DFT results

[SCAN] O4 Sn1 Zr1 in No. 65, 1/1 SL: volume = 12 Å³ per atom
[DD-RSH-CAM] Cd1 In1 P1 S1 in No. 160, V_Cd (remark: further charges may be stable): transition level above valence band (+2/-1) = 0.41 eV, transition level below conduction band (+2/-1) = 1.37 eV, transition level above valence band (-1/-2) = 1.06 eV, transition level below conduction band (-1/-2) = 0.72 eV